Simulation summary

HSE06 + spin-orbit coupling predicts that n-type carriers in hexagonal aluminum phosphate [#180] has a Seebeck coefficient S at T = 900 K and doping concentration 1e+18 cm⁻³ of -558 μV K⁻¹, a Seebeck coefficient S at T = 900 K and doping concentration 1e+19 cm⁻³ of -362 μV K⁻¹ and a Seebeck coefficient S at T = 900 K and doping concentration 1e+20 cm⁻³ of -178 μV K⁻¹.